{"formula": "In₃NiSr", "sg": "Fmm2, #42", "xc": "DFT-PBEsol", "volume of the unit cell [Å³]": 475.2, "number of atoms in the cell": 20}